First-principles data

| Formula | Symmetry | Functional | Result |
|---|---|---|---|
| orthorhombic Pd$_{3}$Sn | Pmmn, No. 59 | r²SCAN | Bader volume averaged over Pd sites 16.1 Å^3; Bader volume averaged over Sn sites 15.7 Å^3 |
| monoclinic HgRbSiTe$_{3}$ | C2/m, No. 12 | r2SCAN+rVV10 | Bader volume averaged over Rb sites 29.6 Å^3; Bader volume averaged over Hg sites 31.0 Å^3; Bader volume averaged over Si sites 16.2 Å^3; Bader volume averaged over Te sites 44.7 Å^3 |